SnVO(PO<sub>4</sub>) (space group P-1), 600 K
functional: r2SCAN+U
frequency below which phonons contribute 50% of κ<sub>L</sub> in 100 nm grains: 91 1/cm
frequency below which phonons contribute 90% of κ<sub>L</sub> in 100 nm grains: 472 1/cm